Computed values

VSn in P6/mmm by r2SCAN → G 66.6 GPa, Young's modulus E 159 GPa, Poisson coefficient 0.19, ρ 6.88 g/cm³, bulk modulus −V(∂P/∂V) 86.5 GPa, AU 0.07
Sr2Ir2GaSi in P4mm by r2SCAN → zz component of the Ga electric-field-gradient tensor in its principal axis system -0.26 ×10²¹ V/m², quadrupole asymmetry parameter for gallium 0.00, absolute value of the nuclear quadrupole coupling constant of gallium 1.06 MHz, highest Ga NQR frequency 0.529 MHz, zz component of the Si electric-field-gradient tensor in its principal axis system 1.00 ×10²¹ V/m², quadrupole asymmetry parameter for silicon 0.00
Ca2CuRh3O8 in Cm by r2SCAN → elastic constant C11 208 GPa, elastic constant C12 125 GPa, elastic constant C13 80.1 GPa, elastic constant C22 258 GPa, elastic constant C23 89.4 GPa, elastic constant C33 168 GPa
Mg3Ir deposited on HfO2 by r2SCAN (remark: a learned potential made the glass) → vacuum work function of the separated metal slab 3.34 eV
Sc2HfPt3Ge3 in Amm2 by r2SCAN → Sc 3d partial density of states at the Fermi level per eV per Sc atom 0.65, Hf 5d partial density of states at the Fermi level per eV per Hf atom 1.13, Pt 5d partial density of states at the Fermi level per eV per Pt atom 0.49, Ge 4s partial density of states at the Fermi level per eV per Ge atom 0.039, Ge 4p partial density of states at the Fermi level per eV per Ge atom 0.34
LaMgMnGe2 in I-4m2 by r2SCAN → 400–700 nm absorption cross section per volume of a sphere in water in the small-particle limit 14 μm²/μm³, 700–1350 nm absorption cross section per volume of a sphere in water in the small-particle limit 5.6 μm²/μm³
TaNb6Al in I4/mmm by r²SCAN with the coupling to phonons → linear specific heat coefficient at the r2SCAN level 40.03 mJ/(mol K²)
Sr2ZnAsP in Cmc2_1, mobile electrons by r²SCAN with spin–orbit coupling → Seebeck coefficient at 300 K and a carrier concentration of 1e+18 cm⁻³ -326 μV K⁻¹, Seebeck coefficient at 300 K and a carrier concentration of 1e+19 cm⁻³ -174 μV K⁻¹, Seebeck coefficient at 300 K and a carrier concentration of 1e+20 cm⁻³ -81 μV K⁻¹, Seebeck coefficient at 300 K and a carrier concentration of 1e+21 cm⁻³ -37 μV K⁻¹
Fm-3m NdTe(100) on P63/mmc Sm(0001), fit 2 by r²SCAN+rVV10 → W_sep 1.51 J m-2, smallest cross-interface atomic separation 3.25 angstrom, work function difference (NdTe minus Sm) -0.413 eV
4H-SiC, Mg-Mg pair (Mg_Si–Mg_Si) by HSE06 (remark: Mg_Si–Mg_Si can rearrange into a lower defect) → total magnetic moment in charge state -3 1 μB
TiPdSi in Pnma, mobile electrons by HSE06 with spin–orbit coupling → Seebeck coefficient at 900 K and a carrier concentration of 1e+18 cm⁻³ 21 μV K⁻¹, Seebeck coefficient at 900 K and a carrier concentration of 1e+19 cm⁻³ 20 μV K⁻¹, Seebeck coefficient at 900 K and a carrier concentration of 1e+20 cm⁻³ 12 μV K⁻¹, Seebeck coefficient at 900 K and a carrier concentration of 1e+21 cm⁻³ -45 μV K⁻¹
Be2PN3 in Cmc21, interstitial N by r²SCAN with HSE06 band edges → no-phonon line energy for electron trapping by the defect in charge state 0 3.68 eV, Franck–Condon relaxation energy on electron trapping by the 0 charge state 0.90 eV, average phonon energy for electron capture in charge state 0 123 meV, lower limit on the Huang–Rhys factor for electron capture by a center of charge 0 7.3, classical energy barrier to non-radiative electron capture by the defect in charge state 0 2.16 eV, luminescence band maximum for radiative capture of an electron by the defect with charge 0 2.78 eV
LiMnUSe4 in Imma by r²SCAN+rVV10 → magnitude of the Mn spin magnetic moment with spin-orbit coupling 4.20 μB, magnitude of the U spin magnetic moment with spin-orbit coupling 1.59 μB, net spin magnetic moment including spin–orbit interaction 5.94 μB per formula unit
HfTi3Mn2 in P4/mmm by r2SCAN → ε″ (interband, 0.5 eV) 75, ε″ (interband, 0.75 eV) 54, ε″ (interband, 1 eV) 38, ε″ (interband, 1.25 eV) 22, ε″ (interband, 1.5 eV) 17, ε″ (interband, 2 eV) 14
GeAt2 in R-3m by r²SCAN+rVV10 → average Bader volume of Ge 20.6 Å3, average Bader volume of At 46.7 Å3
Bi2LuO4F in C2/m by PBEsol → static k value 48.4
Fe4Pd15Zn in P4/mmm by r2SCAN → magnetic moment at the Zn site -0.03 μB
Cs2TeS2 in Cmc2_1 by the study of doping limits (r²SCAN+rVV10, against HSE06's band edges) → EF − EV at the p-type doping limit -0.63 eV
ScGaO3 in C2/c by r²SCAN shifted to the HSE06 gap → a-axis refractive index at 589 nm 1.89, index of refraction for b-polarized light (589 nm) 1.92, index of refraction at 589 nm for light polarized perpendicular to the ab-plane 1.96
bronze-phase TiO2 by r2SCAN → minimum optical phonon frequency ω_min at the Γ point (imaginary modes negative) 126.3 cm⁻¹, average electronic part of the relative permittivity 5.532, orientationally averaged refractive index in the long-wavelength limit 2.352; vs experiment: TiO2 (anatase, I41/amd): refractive index 2.55 (in air); TiO2 (rutile, P42/mnm): electronic permittivity 7.37 (weighted mean over directions)
Ca2YCu in Cmcm by r2SCAN → mean atomic volume 32.4 Å³ per atom
Mo3Ni2Si3 in Cmcm by r2SCAN → magnetization M 0.00 μB per atom
Rb2UO4 in I4/mmm by r2SCAN → dimensionless Fröhlich hole–phonon coupling constant 5.07, polaron binding energy for holes 322 meV, effective mass of the hole polaron 12 mₑ, average ħω_LO 59 meV
corundum-type Mg4Ta2O9 in P-3c1, F on the O site (F_O), 6f (0.29, 0, 0.25), growth limit minimizing the defect's ΔHf by r²SCAN with HSE06 band edges → formation energy with the Fermi level at midgap -0.59 eV
graftonite-type Mn3(PO4)2 in P2_1/c by r²SCAN+U shifted to the HSE06 gap → refractive index n (λ → ∞) 1.70, high-frequency dielectric constant ε∞ 2.90, refractive index at 589 nm 1.72, Δn (long-wavelength limit) 0.012, birefringence Δn at 589 nm 0.013, νd 58
Sc6IrPd5 in Cmmm by r2SCAN → G 41.9 GPa, Young's modulus E 113 GPa, Poisson coefficient 0.35, ρ 7.80 g/cm³, bulk modulus −V(∂P/∂V) 129 GPa, AU 0.20
(11-20) SrIrCoO6 surface in P312, 5.1-Å-thick slab by HSE06 → theoretical minimum vertical band gap 1.888 eV
BaSrMgAsP in Cmc21, holes by HSE06 with spin–orbit coupling → Seebeck coefficient at 300 K and a carrier concentration of 1e+18 cm⁻³ 472 μV K⁻¹, Seebeck coefficient at 300 K and a carrier concentration of 1e+19 cm⁻³ 283 μV K⁻¹, Seebeck coefficient at 300 K and a carrier concentration of 1e+20 cm⁻³ 135 μV K⁻¹, Seebeck coefficient at 300 K and a carrier concentration of 1e+21 cm⁻³ 40 μV K⁻¹
Tl4SrMn3F12 in Im-3m by HSE06 → theoretical bandgap 3.60 eV
PtCo2PdNi4 in Pmmm, +0.5% uniaxial strain parallel to [100] by PBEsol+DMFT → largest long-lived d-shell local moment in the paramagnetic state 1.519 μB, max. instantaneous d moment 1.854 μB, quasiparticle mass enhancement factor m*/mb 3.228
D03 TaW3 by r2SCAN → √⟨u²⟩ per Cartesian component for Ta at 0 K 0.025 angstrom, √⟨u²⟩ per Cartesian component for W at 0 K 0.025 angstrom
Tb3Pt2Ga9 in Immm by r2SCAN → shortest Ga–Ga bond length 2.50 angstrom, minimum Pt–Ga interatomic distance 2.53 angstrom, minimum Tb–Ga interatomic distance 3.01 angstrom